Simulation summary

1. La2RhPtP2 [P-6m2], (11-20) surface, 4.1 Å film: HSE (remark: doubtful: it includes the strain energy of another functional's geometry) surface formation energy 1.35 J/m2
2. Ni4SmSi [Cmmm, no. 65]: r²SCAN a-axis resistivity at 300 K 22 μΩ cm, electrical resistivity along the b axis at 300 K 14 μΩ cm, resistivity ρ_c at T = 300 K 17 μΩ cm
3. ZrZnBi2O6 [R3, no. 146]: r²SCAN magnitude of C_Q(Zr) 29.7 MHz, max. NQR freq. (Zr) 8.91 MHz
4. AuCoZr4 [P4/mcc, no. 124]: r²SCAN ε_2^inter(0.5 eV) 138, ε_2^inter(0.75 eV) 78, ε_2^inter(1 eV) 52, ε_2^inter(1.25 eV) 42, ε_2^inter(1.5 eV) 30, ε_2^inter(2 eV) 17
5. In2Mg2Sr2Ba [R-3m, no. 166]: r²SCAN minimum Mg–In interatomic distance 3.03 Å, minimum Sr–In interatomic distance 3.40 Å, minimum Ba–Mg interatomic distance 3.84 Å
6. GaZnSr3 [Cmcm, no. 63]: r2SCAN+rVV10, for the best-conducting or the mean polarisation (remark: above a zero of ε1 at 4.23 eV that is too damped to count) first plasmon energy E_p (best-conducting or mean polarisation) 9.33 eV
7. PdMn3 [Pm-3m, no. 221]: HSE calculated energy gap 0.00 eV
8. Zn2BaSb2 [Pnma, no. 62]: HSE06+SOC thermoelectric power of the undoped crystal parallel to the a axis at 300 K 146 μV K⁻¹, thermoelectric power of the undoped crystal parallel to the a axis at 600 K 121 μV K⁻¹, thermoelectric power of the undoped crystal parallel to the a axis at 900 K 114 μV K⁻¹, Seebeck coefficient along b at zero doping and T = 300 K -169 μV K⁻¹, Seebeck coefficient along b at zero doping and T = 600 K -164 μV K⁻¹, Seebeck coefficient along b at zero doping and T = 900 K -162 μV K⁻¹
9. Sn2Sc [I41/amd, no. 141]: PBEsol+SOC superconducting energy gap 0.038 meV, superconducting London penetration depth 57 nm, superconducting coherence length 2100 nm, electronic heat capacity coefficient renormalised by electron-phonon coupling 4.9 mJ/(K² mol of formula units), sum of the spin-up and spin-down DOS at the Fermi energy 0.49 per eV per atom, plasma frequency 4.1 eV
10. CuCaAsN [P4/nmm, no. 129]: HSE (remark: without LO-TO splitting) highest optical phonon frequency at Γ 813 cm^-1
11. GaN (0001)/Pb interface: r2SCAN with HSE06 band edges (remark: this method failed its lab check) n-type SBH 0.80 eV, p-type SBH 2.35 eV; vs experiment: Pb on GaN: Schottky barrier for electrons = 0.73 eV ((0001) face, laterally homogeneous, extrapolated to n=1, I/V)
12. Mn6Si2B [P-62m, no. 189]: r2SCAN+SOC magnetocrystalline anisotropy constant -0.090 MJ/m³, magnetic anisotropy ΔE -0.010 meV per magnetic atom, spin contribution to the magnetization 1.92 T
13. WSc2Ba3O9 [P-3m1, no. 164]: r²SCAN electron occupation of the 2p subshell per oxygen atom 5.1, O 2p-band center vs. VBM (occupied states) -1.97 eV
14. ZnLa3Ge3 [Imm2, no. 44]: r²SCAN N(E_F) 0.44 per eV per atom
15. Ba3SiO5 (110)/RuP2 (010) interface: r2SCAN+rVV10 minimum interfacial distance 1.59 Å
16. Er3TlS [Pnma], (102) surface: r²SCAN workfunction 3.54 eV
17. Ni3Sc7 [P63mc, no. 186]: r²SCAN PDOS(E_F) of scandium 3d orbitals per eV per atom of Sc 1.35, PDOS(E_F) of nickel 3d orbitals per eV per atom of Ni 0.37
18. Cr2NiB2 [Immm]: HSE calculated energy gap 0.00 eV
19. LuBO3 [C2/c, no. 15]: r²SCAN ΔE_f -3.31 eV/atom
20. ilmenite-type NbNaO3: r2SCAN+rVV10 κ_L along the highest-κ direction at 300 K (r2SCAN, BTE) 6.76 W/m·K
21. Al5CuPtSr [Imm2, no. 44]: r²SCAN ρλ along the worst axis 19.8 ×10⁻¹⁶ Ω m²
22. ZrPr2O2 [I4/mmm, no. 139]: r²SCAN (remark: doubtful: it relaxed to a cell whose proportions differ from the given one's by over 8%) V/N 24.3 Å^3/atom
23. EuMoO4 [I41/a]: PBEsol+U static ε_r 10.7
24. CuCeRb2F8 [P-1, no. 2]: r²SCAN effective density of states for holes at T = 300 K 8.3e+20 per cm³, E(VB) − E(VB−1) in the spin channel of the valence-band maximum 0.07 eV, depth of the opposite-spin valence-band top below the VBM 0.03 eV